r2SCAN run on tetragonal Fe5SiB2 (I4/mcm, tetragonal), 1s core orbital of boron, reference: ZrB2, in space group 191 finished: binding energy with respect to EF = 187.83 eV, core-level shift (CLS) = -0.07 eV, initial-state core-level shift = 0.35 eV, screening contribution to the core-level shift = -0.42 eV
r2SCAN run on rhombohedral gadolinium bismuth oxide (Gd6BiO12) (R-3, rhombohedral), 4f core orbital of bismuth, reference: bismuth, in space group 166 finished: binding energy with respect to EF = 156.40 eV, core-level shift (CLS) = -0.60 eV, initial-state core-level shift = -1.40 eV, screening contribution to the core-level shift = 0.80 eV
r2SCAN run on cubic titanium tantalum nitride (Ti3TaN4) (Pm-3m, cubic), 4f core orbital of tantalum, reference: tantalum, in space group 229 finished: binding energy with respect to EF = 23.91 eV, core-level shift (CLS) = 2.31 eV, initial-state core-level shift = 2.30 eV, screening contribution to the core-level shift = 0.01 eV
r2SCAN run on Sc2CoSi2 (C2/m), Sc 2p core level, reference: scandium, in space group 194 finished: binding energy with respect to EF = 398.30 eV, core-level shift (CLS) = 0.00 eV, initial-state core-level shift = -0.23 eV, screening contribution to the core-level shift = 0.23 eV